MgCrF₆ (space group R-3); r2SCAN+U; Λ50 (r2SCAN+U phonon BTE, 300 K) 18.1 nm; 4-phonon to total scattering rate ratio τ_4ph⁻¹/τ_tot⁻¹ for heat-carrying modes (phonon BTE, r2SCAN+U, 300 K) 12.5 %